Computed values

With r2SCAN+rVV10, we obtain for AgBiO2 (space group P21/m) (absolute temperature 300 K) a median phonon MFP for thermal transport of 43 nm, a v_median of heat-carrying phonons of 1.9 km/s and a median phonon lifetime (heat-carrying modes) of 21 ps.